DFT results

r²SCAN+rVV10 gives Al$_{2}$SeS$_{2}$ (C2/m) (temp. 600 K) a frequency ω at which the normalized cumulative κ$_{L}$ reaches 50% of 89 1/cm and a frequency ω at which the normalized cumulative κ$_{L}$ reaches 90% of 202 1/cm. r²SCAN+rVV10 gives ordered CdTe$_{0.8}$S$_{0.2}$ (R3m) (temp. 300 K) a frequency ω at which the normalized cumulative κ$_{L}$ reaches 50% of 22 1/cm and a frequency ω at which the normalized cumulative κ$_{L}$ reaches 90% of 54 1/cm. r²SCAN predicts that hexagonal close-packed Ni (temp. 300 K) has a frequency ω at which the normalized cumulative κ$_{L}$ reaches 50% of 159 1/cm and a frequency ω at which the normalized cumulative κ$_{L}$ reaches 90% of 220 1/cm. r²SCAN+rVV10 gives Ca$_{2}$PI (R$\bar{3}$m) (temp. 300 K) a frequency ω at which the normalized cumulative κ$_{L}$ reaches 50% of 60 1/cm and a frequency ω at which the normalized cumulative κ$_{L}$ reaches 90% of 220 1/cm. r²SCAN+U predicts that U$_{3}$LiO$_{8}$ (Amm2) (temp. 300 K) has a frequency ω at which the normalized cumulative κ$_{L}$ reaches 50% of 64 1/cm and a frequency ω at which the normalized cumulative κ$_{L}$ reaches 90% of 159 1/cm. r²SCAN+U gives NiVB$_{2}$O$_{6}$ (P$\bar{1}$) (temp. 300 K) a frequency ω at which the normalized cumulative κ$_{L}$ reaches 50% of 121 1/cm and a frequency ω at which the normalized cumulative κ$_{L}$ reaches 90% of 270 1/cm. r²SCAN predicts that TiSn9O20 (C2/m) (at 300 K) has a frequency ω at which the normalized cumulative κ$_{L}$ reaches 50% of 83 1/cm and a frequency ω at which the normalized cumulative κ$_{L}$ reaches 90% of 194 1/cm. r²SCAN predicts that VMg$_{2}$N$_{3}$ (Cmc2$_{1}$) (temp. 300 K) has a frequency ω at which the normalized cumulative κ$_{L}$ reaches 50% of 110 1/cm and a frequency ω at which the normalized cumulative κ$_{L}$ reaches 90% of 263 1/cm.